Calculated properties

Calculations on Cu3Ag (R-3m) with r²SCAN yield an energy above the ground-state hull of 116 meV atom⁻¹, a cohesive energy Ec of 3.52 eV atom⁻¹, a DOS at EF of 0.28 per eV per atom, a Sommerfeld constant without mass enhancement of 2.60 mJ/(mol K²) and a crystallographic density Dx of 9.48 g cm⁻³.
With PBEsol+DMFT, we obtain for tetragonal V₂Ir₃Ga (P4/mmm, No. 123) an electronic specific heat coefficient Cel/T of 13.836 mJ/(mol K²).
Calculations on orthorhombic ordered LaSb₀.₂₅As₀.₇₅ (Pmmm, No. 47) with r2SCAN+rVV10 yield an energy above the ground-state hull of 25 meV atom⁻¹, a cohesive energy Ec of 5.34 eV atom⁻¹, a DOS at EF of 0.04 per eV per atom, a Sommerfeld constant without mass enhancement of 0.18 mJ/(mol K²), a crystallographic density Dx of 6.08 g cm⁻³ and a formation energy E_f calculated with spin–orbit coupling (SOC) of -1.735 eV atom⁻¹.
With PET-OMAD-S (machine-learned potential), we obtain for rock-salt ScAs (Fm-3m) an average linear thermal expansion coefficient at room temperature of 11.27 10⁻⁶/K, a macroscopic Grüneisen parameter at room temperature of 1.539, a Cp at room temperature of 47.22 J/(mol K) and a S_298.15 of 60.04 J/(mol K).
Calculations on monoclinic RuAuSb₆ (C2/m, No. 12) with r2SCAN+rVV10 yield an energy above the ground-state hull of 19 meV atom⁻¹, a cohesive energy Ec of 3.52 eV atom⁻¹, a DOS at EF of 0.44 per eV per atom, a Sommerfeld constant without mass enhancement of 8.32 mJ/(mol K²), a crystallographic density Dx of 8.08 g cm⁻³ and a formation energy E_f calculated with spin–orbit coupling (SOC) of -0.116 eV atom⁻¹.
Calculations on hexagonal BaAuGa (P6₃/mmc, No. 194) with r²SCAN yield an energy above the ground-state hull of 74 meV atom⁻¹, a cohesive energy Ec of 3.43 eV atom⁻¹, a DOS at EF of 0.50 per eV per atom, a Sommerfeld constant without mass enhancement of 3.54 mJ/(mol K²), a crystallographic density Dx of 7.84 g cm⁻³ and a formation energy E_f calculated with spin–orbit coupling (SOC) of -0.677 eV atom⁻¹.
Calculations on monoclinic EuGa₂O(BO₃)₂ (C2, No. 5) with r²SCAN yield an energy above the ground-state hull of 61 meV atom⁻¹, a cohesive energy Ec of 5.85 eV atom⁻¹, a DOS at EF of 0.10 per eV per atom, a Sommerfeld constant without mass enhancement of 3.0 mJ/(mol K²) and a crystallographic density Dx of 4.15 g cm⁻³.
With r²SCAN, we obtain for V2FePt9 (P4/mmm) an energy above the ground-state hull of 0.0 meV atom⁻¹, a cohesive energy Ec of 5.88 eV atom⁻¹, a DOS at EF of 0.71 per eV per atom, a Sommerfeld constant without mass enhancement of 20.2 mJ/(mol K²), a crystallographic density Dx of 17.94 g cm⁻³ and a formation energy E_f calculated with spin–orbit coupling (SOC) of -0.434 eV atom⁻¹.